DFT results

Au3IrOF4 (P-1) by DFT-r2SCAN -> unit cell volume (36 atoms) 546.8 Å³, volume per atom 15.19 Å³
tetragonal double perovskite barium holmium tantalate by DFT-HSE06 -> unit cell volume (20 atoms) 298.6 Å³, volume per atom 14.93 Å³
Mo10B4AsP (I422) by DFT-HSE06 -> unit cell volume 396.5 Å³, number of atoms in the cell 32, volume per atom 12.39 Å³
BeHg4S4Te (R3m) by PBEsol+U -> unit cell volume (hexagonal axes) 743.2 Å³, number of atoms in the cell 30